DFT results

trigonal Sb2Te(0001) on top of rhombohedral CdCN2(01-12) / r2SCAN+rVV10 / shortest distance across: 3.17 Å / interface dipole: -0.21 eV
cubic TbAs(100) on top of hexagonal NaO(10-10) / r2SCAN+rVV10 / shortest distance across: 2.25 Å / interface dipole: 2.62 eV
cubic LuPd(110) on top of hexagonal AlN(10-10) / r2SCAN+rVV10 / shortest distance across: 2.23 Å / interface dipole: -0.253 eV
cubic Ca(100) on top of orthorhombic Sr3Sn2O7(100) / r2SCAN+rVV10 / shortest distance across: 2.21 Å / interface dipole: 1.86 eV
tetragonal HfSiS(001) on top of cubic RbCl(100), lattice match 2 / r2SCAN+rVV10 / shortest distance across: 3.40 Å / interface dipole: 0.279 eV
tetragonal MnGa(001) on top of orthorhombic Co2Si(001) / r2SCAN+rVV10 / shortest distance across: 2.31 Å
hexagonal Ru(0001) on top of hexagonal MoTe2(0001) / r2SCAN+rVV10 / shortest distance across: 2.62 Å / interface dipole: 0.77 eV
rhombohedral PtCoO2(01-12) on top of tetragonal ZnGeP2(101) / r2SCAN+rVV10 / shortest distance across: 2.06 Å / interface dipole: 0.55 eV
hexagonal YGa2(0001) on top of trigonal SrSb2O6(10-11) / r2SCAN+rVV10 / shortest distance across: 2.11 Å / interface dipole: -0.408 eV
hexagonal La(0001) on top of rhombohedral NaHF2(01-12) / r2SCAN+rVV10 / shortest distance across: 2.55 Å / interface dipole: 1.47 eV
P-4m2 InGaAs2(100) [zincblende (110)] on I-43d Sc4C3(110) / r2SCAN+rVV10 / shortest distance across: 1.97 Å
cubic TiRe(110) on top of tetragonal AgInSe2(101), lattice match 2 / r2SCAN+rVV10 / shortest distance across: 2.43 Å / interface dipole: -0.0235 eV